| Formula | Space group | Functional | Remark | Energy relative to the C222 order with 100% unlike pairs [meV/atom] |
|---|---|---|---|---|
| K2Ag2TiS4 | P1 | HSE06 | doubtful: it includes the strain energy of another functional's geometry | 108.8 |